Computed values

## Cu2Ni3O5 in C2/m, No. 12
r²SCAN results
unit cell volume: 187.8 Å³
number of atoms in the cell: 20
volume per atom: 9.390 Å³

## Pd5PtGe3 in Amm2
PET-OMat-S (machine-learned potential) results
unit cell volume (Z = 2): 280.0 Å³
volume per atom: 15.56 Å³

## Nb12BeAl4SiC6 in P-6
r²SCAN results
cell volume V: 342.0 Å³
number of formula units Z: 1

## Na2ScCoO4 in P2/m, No. 10
PBEsol results
volume of the unit cell (8 atoms): 83.19 Å³
volume per atom: 10.40 Å³

## PbSiO4 in F-43m, No. 216
SevenNet-0 (machine-learned potential) results
unit cell volume (Z = 4): 601.0 Å³

## NbW3CN3 in Pmm2, No. 25
r2SCAN+SOC results
cell volume V: 83.05 Å³
number of atoms in the cell: 8
volume per atom: 10.38 Å³

## SrCaMgPBi in Cmc21, No. 36
SevenNet-l3i5 (machine-learned potential) results
volume of the conventional unit cell (Z = 4): 584.2 Å³
volume per atom: 29.21 Å³

## RbFeIrAs2 in I-4m2
LDA results
remark: doubtful
unit-cell volume (Z = 2): 201.2 Å³

## Sn5Se4Te in Immm, No. 71
r²SCAN results
unit cell volume: 565.7 Å³
number of atoms in the cell: 20

## Na2HfI6 in R-3
PET-OMat-S+D3(BJ) (machine-learned potential) results
volume of the conventional unit cell (hexagonal axes): 990.9 Å³
number of formula units Z: 3
volume per atom: 36.70 Å³

## C2Cl4N3P in Cmcm
LDA results
unit cell volume: 709.7 Å³
number of formula units Z: 4

## YIr in Cmcm, No. 63
r²SCAN results
volume of the unit cell (Z = 4): 173.4 Å³

## wurtzite AlSb in P63mc, No. 186
r²SCAN results
volume of the unit cell: 118.2 Å³
number of atoms in the cell: 4
volume per atom: 29.56 Å³

## MoB in P-6m2, No. 187
PBE results
unit cell volume: 22.82 Å³
number of atoms in the cell: 2

## K3TlO3 in P21/c, No. 14
r²SCAN results
unit cell volume (28 atoms): 553.3 Å³
volume per atom: 19.76 Å³

## Sc2InGa3N6 in Pm
PBEsol results
cell volume: 126.8 Å³
number of formula units Z: 1